Computed values

Task: estimate the r2SCAN result for Ag₂CdSiSe₂S₂ (C2) (remark: signs depend on the cell's orientation).
Answer: second-harmonic generation coefficient d23 -11.6 pm/V, second-harmonic generation coefficient d14 -9.68 pm/V, second-harmonic generation coefficient d22 -4.63 pm/V and second-harmonic generation coefficient d16 1.09 pm/V

Q: What does r2SCAN give for Pb₄Zr₃TiO₁₂ (PZT 75/25) (P1) (remark: signs depend on the cell's orientation)?
A: The second-harmonic generation coefficient d22 is -8.78 pm/V, the second-harmonic generation coefficient d33 is 4.83 pm/V, the second-harmonic generation coefficient d31 is -3.64 pm/V, the second-harmonic generation coefficient d16 is -3.05 pm/V, the second-harmonic generation coefficient d32 is 2.62 pm/V and the second-harmonic generation coefficient d11 is -1.55 pm/V.

Task: estimate the r2SCAN result for KNO₂ (potassium nitrite) (Cm) (remark: signs depend on the cell's orientation).
Answer: second-harmonic generation coefficient d33 -0.75 pm/V, second-harmonic generation coefficient d12 0.72 pm/V, second-harmonic generation coefficient d32 0.67 pm/V, second-harmonic generation coefficient d31 -0.40 pm/V, second-harmonic generation coefficient d13 -0.37 pm/V and second-harmonic generation coefficient d11 0.01 pm/V

Task: estimate the r2SCAN result for Cu₂GaAlSe₄ (I4̄) (remark: signs depend on the cell's orientation).
Answer: second-harmonic generation coefficient d14 -26.6 pm/V and second-harmonic generation coefficient d31 -5.90 pm/V

Task: estimate the r2SCAN result for HgZn₃S₄ (Pmn2₁) (remark: signs depend on the cell's orientation).
Answer: second-harmonic generation coefficient d33 21.8 pm/V, second-harmonic generation coefficient d31 -10.1 pm/V and second-harmonic generation coefficient d32 -8.79 pm/V

Q: What does r2SCAN give for Bi₂O₃ (bismuth oxide) (P6₃mc) (remark: signs depend on the cell's orientation)?
A: The second-harmonic generation coefficient d33 is -30.8 pm/V and the second-harmonic generation coefficient d31 is -1.82 pm/V.

Q: What does r2SCAN give for SrCa2WO6 (R3) (remark: signs depend on the cell's orientation)?
A: The second-harmonic generation coefficient d22 is -2.02 pm/V, the second-harmonic generation coefficient d33 is 1.63 pm/V, the second-harmonic generation coefficient d11 is -1.04 pm/V and the second-harmonic generation coefficient d31 is 0.57 pm/V.

Task: estimate the r2SCAN result for K₂Ga₂O(BO₃)₂ (P321) (remark: signs depend on the cell's orientation).
Answer: second-harmonic generation coefficient d11 -0.55 pm/V

Task: estimate the r2SCAN result for KAl2(PO4)2F·4H2O (Pba2) (remark: signs depend on the cell's orientation).
Answer: second-harmonic generation coefficient d32 0.52 pm/V, second-harmonic generation coefficient d31 0.38 pm/V and second-harmonic generation coefficient d33 -0.11 pm/V

Q: What does r2SCAN give for ZnO (zinc oxide) (P6₃mc) (remark: signs depend on the cell's orientation)?
A: The second-harmonic generation coefficient d33 is -24.1 pm/V and the second-harmonic generation coefficient d31 is 11.0 pm/V.

Q: What does r2SCAN give for wurtzite boron arsenide (P6₃mc) (remark: signs depend on the cell's orientation)?
A: The second-harmonic generation coefficient d33 is -10.3 pm/V and the second-harmonic generation coefficient d31 is 4.91 pm/V.

Q: What does r2SCAN give for AgAlSiSe₄ (I4̄) (remark: signs depend on the cell's orientation)?
A: The second-harmonic generation coefficient d14 is 19.4 pm/V and the second-harmonic generation coefficient d31 is -1.73 pm/V.

Q: What does r2SCAN give for Al₂SnO₄ (Ama2) (remark: signs depend on the cell's orientation)?
A: The second-harmonic generation coefficient d33 is -2.76 pm/V, the second-harmonic generation coefficient d31 is -0.97 pm/V and the second-harmonic generation coefficient d32 is -0.57 pm/V.

Q: What does r2SCAN give for GeTaF₇ (P2₁) (remark: signs depend on the cell's orientation)?
A: The second-harmonic generation coefficient d22 is -2.12 pm/V, the second-harmonic generation coefficient d23 is 0.55 pm/V, the second-harmonic generation coefficient d16 is -0.14 pm/V and the second-harmonic generation coefficient d14 is 0.08 pm/V.

Task: estimate the r2SCAN result for LiH₂PO₃ (lithium dihydrogen phosphite) (Pna2₁) (remark: signs depend on the cell's orientation).
Answer: second-harmonic generation coefficient d33 0.46 pm/V, second-harmonic generation coefficient d31 -0.24 pm/V and second-harmonic generation coefficient d32 0.10 pm/V

Task: estimate the r2SCAN result for TiO(IO₃)₂ (Cmc2₁) (remark: signs depend on the cell's orientation).
Answer: second-harmonic generation coefficient d33 -21.0 pm/V, second-harmonic generation coefficient d31 -2.14 pm/V and second-harmonic generation coefficient d32 -0.94 pm/V

Q: What does r2SCAN give for TlP₅ (thallium pentaphosphide) (Pmc2₁) (remark: signs depend on the cell's orientation)?
A: The second-harmonic generation coefficient d32 is -79.6 pm/V, the second-harmonic generation coefficient d33 is 27.9 pm/V and the second-harmonic generation coefficient d31 is 2.46 pm/V.

Task: estimate the r2SCAN result for AgCd₂InS₄ (I4̄2m) (remark: signs depend on the cell's orientation).
Answer: second-harmonic generation coefficient d14 -13.0 pm/V

Q: What does r2SCAN give for 3R-tungsten diselenide (R3m) (remark: signs depend on the cell's orientation)?
A: The second-harmonic generation coefficient d22 is -19.8 pm/V, the second-harmonic generation coefficient d33 is -11.7 pm/V and the second-harmonic generation coefficient d31 is -2.96 pm/V.

Task: estimate the r2SCAN result for BaAu₂SnSe₄ (I222) (remark: signs depend on the cell's orientation).
Answer: second-harmonic generation coefficient d14 -23.8 pm/V

Q: What does r2SCAN give for NaZnSiO3(OH) (P212121) (remark: signs depend on the cell's orientation)?
A: The second-harmonic generation coefficient d14 is -0.09 pm/V.